Computed values

Compound	Symmetry	Functional	Result
MgHg12Cd11O24	C2/m, No. 12	r2SCANh	unit cell volume 1530 Å³; number of formula units Z 2; volume per atom 15.94 Å³
VO2	P3_121, No. 152	PET-OMat-S (machine-learned potential)	unit cell volume 174.2 Å³; number of atoms in the cell 9